r2SCAN meta-GGA predicts that Co$_2$Ga$_2$Sn (No. 164) (remark: The state that began with all its spins parallel has lost its moments, and lies 4.9 meV per spin above this order in r2SCAN, which is far less than parallel spins do in the model. So its spins don't follow the model, and none of these values can be relied on) has a mean-field transition temperature T$_{MF}$ of 132 K, a magnon bandwidth of 252 meV and a speed of the fastest magnons of 63 km/s. r2SCAN+rVV10 predicts that Ca2InAlSe5 (Cmc21) has an elastic stiffness C11 of 113 GPa, an elastic stiffness C12 of 29.3 GPa, an elastic stiffness C13 of 25.0 GPa, an elastic stiffness C22 of 57.0 GPa, an elastic stiffness C23 of 42.8 GPa and an elastic stiffness C33 of 58.2 GPa. r2SCAN+rVV10 predicts that a P6$_3$/mmc Ho(10-10)/P-4m2 Ga$_2$AsP(001) [zincblende (100)] junction has a minimum distance across the interface d$_{min}$ of 2.74 Å and an interface dipole barrier of -0.66 eV. r2SCAN meta-GGA predicts that α-ThSi2-type ytterbium disilicide has a L* value of 80, a color coordinate a* of -1, a b* value of 10 and a C*$_{ab}$ of 10. r2SCAN meta-GGA predicts that RuCo$_2$GeSi$_2$ (No. 38) (+2% uniaxial strain along [001]) has an average volume per atom of 11.9 Å3/atom. r2SCAN with spin–orbit coupling predicts that electrons in ordered MgTe$_{0.75}$S$_{0.25}$ (No. 31) has a (PF/τ)_max (300 K, abs(S) ≥ 100 μV/K) of 1.9 ×10¹⁰ W/(m K² s) and a (PF/τ)_max (600 K, abs(S) ≥ 100 μV/K) of 5.7 ×10¹⁰ W/(m K² s). r2SCAN+rVV10 gives La$_4$SiSbSe$_2$ (No. 10) an elastic stiffness C11 of 108 GPa, an elastic stiffness C12 of 34.3 GPa, an elastic stiffness C13 of 47.1 GPa, an elastic stiffness C22 of 113 GPa, an elastic stiffness C23 of 49.0 GPa and an elastic stiffness C33 of 99.4 GPa. r2SCAN with HSE06 band edges gives Co$_\text{Zr}$ in ordered PbZr$_{0.5}$Ti$_{0.5}$O$_3$ (No. 99) (in the growth that favours it most) (remark: further charges may be stable) a formation energy with the Fermi level at midgap of 0.37 eV. r2SCAN+rVV10 predicts that a Cmcm FeAl$_6$(001)/Pmmn Ag$_3$Sn(001) junction has a work per unit area to separate the interface into two free surfaces of 1.99 J/m^2, a minimum distance across the interface d$_{min}$ of 2.49 Å and a contact potential difference Φ(FeAl$_6$) − Φ(Ag$_3$Sn) of 0.04 eV. rigid-ion Morse (force field) gives the (110) surface of alpha-PbO2-type SnO2 (Pbcn) (11.0 Å film) a surface energy σ of 2.00 J/m^2. r2SCAN+U gives GaCrSbO$_6$ (No. 102) a vibrational free energy F$_{vib}$ at T = 50 K of 76 meV atom⁻¹, a vibrational free energy F$_{vib}$ at T = 100 K of 75 meV atom⁻¹, a vibrational free energy F$_{vib}$ at T = 200 K of 69 meV atom⁻¹, a vibrational free energy F$_{vib}$ at T = 298 K of 56 meV atom⁻¹, a vibrational free energy F$_{vib}$ at T = 600 K of -17 meV atom⁻¹ and a vibrational free energy F$_{vib}$ at T = 1000 K of -168 meV atom⁻¹. r2SCAN meta-GGA predicts that MnNiP$_2$ (No. 31) has a Mn 3d partial density of states at the Fermi level per eV per Mn atom of 0.76, a Ni 3d partial density of states at the Fermi level per eV per Ni atom of 0.47 and a P 3p partial density of states at the Fermi level per eV per P atom of 0.24. r2SCAN+rVV10 gives K$_3$Tl$_2$GaBr$_6$ (No. 12) a Tl-site V$_{zz}$ of 0.59 ×10²¹ V/m², an electric field gradient asymmetry η at the thallium nucleus of 0.65, a Ga-site V$_{zz}$ of 0.157 ×10²¹ V/m², an electric field gradient asymmetry η at the gallium nucleus of 0.27, a magnitude of C$_Q$(Ga) of 0.651 MHz and a highest pure quadrupole resonance frequency of gallium of 0.329 MHz. PET-OMAD-S (machine-learned potential) predicts that Mg2Sn2HgTe5 (Cm) has an incompressibility of 47 GPa. r2SCAN meta-GGA gives a nearest-neighbor As$_\text{Si}$–As$_\text{Si}$ pair in zinc-blende Si$_{0.5}$Ge$_{0.5}$ (an ordered alloy) (remark: As_Si–As_Si(+2) can rearrange into a lower defect; As_Si–As_Si can rearrange into a lower defect) a pairing energy for As$_\text{Si}$[+] + As$_\text{Si}$[+] -> (As$_\text{Si}$-As$_\text{Si}$)[2+] (energy cost of separating the pair) of -0.27 eV. PET-OMat-S (machine-learned potential) gives Na$_2$LiVH$_6$ (No. 225) a lowest zone-center optical phonon frequency (negative if imaginary) of -134.7 cm-1. r2SCAN meta-GGA gives LaV$_2$Al$_{20}$ (No. 227) a R at λ = 450 nm of 62 %, a R at λ = 550 nm of 67 %, a R at λ = 633 nm of 69 % and a R at λ = 650 nm of 71 %. r2SCAN meta-GGA gives Ti$_2$TaV$_2$B$_6$ (No. 65) a Drude plasma frequency of 3.28 eV, a r.m.s. Fermi speed of 4.13 ×10⁵ m/s, a ρ$_{0λ}$ product of 20.0 ×10⁻¹⁶ Ω m², a minimum plasma frequency of 2.85 eV, a plasma frequency along the direction where it is highest of 3.84 eV and a ρλ product along the best axis of 15.2 ×10⁻¹⁶ Ω m². r2SCAN with HSE06 band edges predicts that Mg$_\text{Cu}$ in La$_3$Cu$_3$Sb$_4$ (No. 220) (in the growth that favours it most) has an energy of formation for net charge +1 with the electron chemical potential at the VBM of 1.02 eV and an energy of formation for net charge 0 with the electron chemical potential at the VBM of 1.55 eV. r2SCAN+rVV10 predicts that a Fm-3m Al(111)/I4/mcm Mo$_5$Ge$_3$(110) junction has a work per unit area to separate the interface into two free surfaces of 3.29 J/m^2, a minimum distance across the interface d$_{min}$ of 2.60 Å and a contact potential difference Φ(Al) − Φ(Mo$_5$Ge$_3$) of -0.386 eV. r2SCAN+rVV10 predicts that RbPbLaCl$_6$ (No. 163) has an average volume per atom of 35.2 Å3/atom. r2SCAN with HSE06 band edges predicts that S$_\text{i}$ in monoclinic sodium metathioantimonite (remark: further charges may be stable) has a (0/2-) CTL above the VBM of 1.08 eV and a (0/2-) CTL below the CBM of 0.49 eV. PBEsol with spin–orbit coupling gives YRu$_4$Sn$_6$ (No. 121) a superconducting gap Δ of 0.046 meV, a superconducting London penetration depth of 150 nm, a SC coherence length (ξ) of 550 nm, a Sommerfeld constant γ including the electron-phonon factor (1 + λ) of 23 mJ/(K² mol of formula units), a spin-summed Fermi-level DOS of 0.63 per eV per atom and a plasma frequency ω$_p$ of 1.5 eV. r2SCAN meta-GGA gives Y2Pd2In (Cmmm) a L* value of 75, a color coordinate a* of 6, a b* value of 6 and a C*$_{ab}$ of 9. DFT (PBEsol) predicts that ZrRuSi (No. 189) (+1.5% uniaxial strain along [11-20]) (remark: doubtful: the k-mesh, or the interpolation on it, may be too coarse) has a reflectivity at 589 nm of 55.43 %, an index of refraction at 589 nm of 4.147 and an extinction coefficient at 589 nm of 3.275. r2SCAN meta-GGA predicts that V5Ge (Cmmm) has an elastic stiffness C44 of 85.7 GPa, an elastic stiffness C55 of 92.6 GPa and an elastic stiffness C66 of 56.7 GPa. rev-vdW-DF2 gives Sc3Ti2N4 (P-3m1) a net magnetization of 0.00 μ_B/atom. r2SCAN meta-GGA gives a random alloy of Sn$_{0.619}$Ge$_{0.381}$O$_2$ (No. 136) an average volume per atom of 11.0 Å3/atom. r2SCAN meta-GGA gives Ca4Ni3Ga (Pmm2) a Ga-site V$_{zz}$ of 5.88 ×10²¹ V/m², an electric field gradient asymmetry η at the gallium nucleus of 0.91, a magnitude of C$_Q$(Ga) of 24.3 MHz and a highest pure quadrupole resonance frequency of gallium of 13.7 MHz. r2SCAN+rVV10 gives SrScP (P4/nmm) a single-layer thickness (outermost atoms, center to center) of 5.88 Å, a single-layer strain on separation from the parent crystal of -1.1 %, a layer-to-layer distance in the crystal of 9.66 Å and a nearest atom-pair distance across the interlayer gap of 4.65 Å. r2SCAN with spin–orbit coupling gives RbVH2Cl8 (P-1, No. 2) a magnitude of the valence-band spin splitting of 0.00 meV, a valence-band spin-splitting coefficient α of 0.00 eV Å, a spin splitting Δ$_{CB}$ of 0.00 meV and a spin-splitting coefficient α for conduction electrons of 0.00 eV Å. HSE06 hybrid DFT gives Sn$_\text{Bi}$ in Bi$_6$TeO$_{12}$ (No. 148) a (+/-) CTL above the VBM of 2.23 eV and a (+/-) CTL below the CBM of 1.29 eV.